DFT results

Within PBEsol, Ce2NOCl (P3m1) is found to have a unit-cell volume (Z = 1) of 93.14 Å³.